CaS$_2$Sc$_2$Si in #63
functional: r²SCAN
total spin moment per formula unit: 0.00 μB

VPd3Au2 in Cmmm
functional: optB86b-vdW
remark: not the ground state
total spin moment per formula unit: 1.61 μB

AlNbIrTe5 in Pnma
functional: r2SCAN+rVV10
total spin moment per formula unit: 0.00 μB

GdKNa$_3$Pb$_6$ in #194
functional: PBE+U
remark: another spin order may be lower
total spin moment per formula unit: 7.52 μB

Al$_6$Co$_2$PtRh$_3$ in #65
functional: GGA-PBEsol
remark: another spin order may be lower
total spin moment per formula unit: 0.95 μB

MoNi$_2$P$_{12}$ in #15
functional: GGA-PBE
total spin moment per formula unit: 0.00 μB

CdO$_6$Pt$_3$ in #65
functional: r2SCAN+U
total spin moment per formula unit: 0.00 μB

Mn3AlTe6 in Pm
functional: DFT-LDA
total spin moment per formula unit: 9.19 μB

CaBeAl2Si in I4mm
functional: r²SCAN
total spin moment per formula unit: 0.00 μB

Ta12MoO33 in C2
functional: r²SCAN
total spin moment per formula unit: 0.00 μB

CdInKSe$_3$ in #9
functional: r2SCAN+rVV10
total spin moment per formula unit: 0.00 μB

BaMn3S4 in P2/c
functional: HSE
total spin moment per formula unit: 0.00 μB